Calculated properties

| compound | symmetry | functional | remark | result |
|---|---|---|---|---|
| CoCrS2 | P-4m2 | r²SCAN + SOC | - | magnetic anisotropy constant -0.58 MJ/m³; magnetic anisotropy energy -0.13 meV per magnetic atom |
| YAcCo4B4 | P4/mmm | DFT (r2SCAN) | - | interband ε2 (0.5 eV) 59; interband ε2 (0.75 eV) 35; interband ε2 (1 eV) 30; interband ε2 (1.25 eV) 24; interband ε2 (1.5 eV) 23; interband ε2 (2 eV) 16 |
| KMoCl5 | C2/c | r²SCAN+U+rVV10 | - | energy above hull 85 meV/atom; density 2.66 g/cm³ |
| C12H12N2 | P-1 | r²SCAN + SOC | - | valence spin splitting 0.00 meV; valence spin splitting coefficient α 0.00 eV Å; conduction spin splitting 0.00 meV; conduction spin splitting coefficient α 0.00 eV Å |
| GaB2P3 | Imm2 | HSE06@PBE | - | calculated smallest direct gap 1.506 eV |
| InGaS2(100) surface | Pnma | r²SCAN+rVV10 | - | surface energy 0.66 J/m2 |
| Ni2AuIn | P4/mmm | rMS-RPBEl | doubtful: the average over energy may be far from the value at the Fermi level itself, and can even change the other way | density of states within about 0.4 eV of the Fermi level 0.624 states/eV per atom |
| Nb2VAuN | P4/mmm | DFT (r2SCAN) | - | nearest neighbours (V–N) 2.03 Å; nearest neighbours (Nb–N) 2.11 Å; nearest neighbours (Nb–Au) 2.93 Å |
| Ta2Co3Cu | R-3m | DFT (r2SCAN) | - | bulk modulus 254 GPa |
| Mn3Al | Pm-3m | PBEsol+DMFT | - | largest lasting moment of a d shell in the paramagnet 1.866 μB; largest instantaneous moment of a d shell 2.596 μB |
| Sr3Ag9Al2 | Immm | DFT (r2SCAN) | - | permittivity at 633 nm (ε1) -14; permittivity at 633 nm (ε2) 13 |
| CsYbBr3 | Pm-3m | r²SCAN + SOC | The undoped crystal's own electrons and holes change the coefficient by 10 μV/K or more up to 10¹⁸ per cm³ at 300 K, up to 10²⁰ at 600 K and up to 10²¹ at 900 K, and the second set's often at heavier doping and lower temperature too. Those values, of which some even have their sign reversed, hang on the gap, and on giving electrons and holes the same relaxation time. r2SCAN usually makes a gap too narrow. HSE06 gives these bands a gap of 2.36 eV; The holes are so heavy that they may hop rather than move in bands, which the calculation assumes | undoped conductivity over relaxation time (300 K) 0.0021 ×10¹⁸ per Ω m s; undoped conductivity over relaxation time (600 K) 0.40 ×10¹⁸ per Ω m s; undoped conductivity over relaxation time (900 K) 2.4 ×10¹⁸ per Ω m s |